Simulation summary

With DFT (PBE), we obtain for Na3Cr4O8 [R-3m, No. 166] a volume of the conventional unit cell (hexagonal axes, 45 atoms) of 477.9 Å³ and a volume per atom of 10.62 Å³.

With DFT (r2SCAN), we obtain for caesium tungstate [Pnma, No. 62] a cell volume (28 atoms) of 657.4 Å³.

With SevenNet-l3i5 (machine-learned potential), we obtain for Ba2TiPbO6 [Amm2, No. 38] a cell volume of 305.3 Å³ and a number of atoms in the cell of 20.

With PET-MAD-S 1.6+D3(BJ) (machine-learned potential), we obtain for Nb2Br5Cl3 [Cm, No. 8] a unit cell volume (20 atoms) of 549.2 Å³.

Calculations on Zr2Se [P63/mmc, No. 194] with optPBE-vdW yield a unit cell volume (Z = 2) of 133.2 Å³.

With DFT (r2SCAN), we obtain for Y6In2N [Fm-3m, No. 225] a volume of the unit cell (Z = 4) of 916.9 Å³.

With PBEsol+D3, we obtain for CdZnGaAl2 [I4mm, No. 107] a cell volume V (10 atoms) of 179.1 Å³ and a volume per atom of 17.91 Å³.

Calculations on Cs4Ti3SiB4O16 [I-42m, No. 121] with DFT (r2SCAN) yield a volume of the conventional unit cell of 843.9 Å³ and a number of atoms in the cell of 56.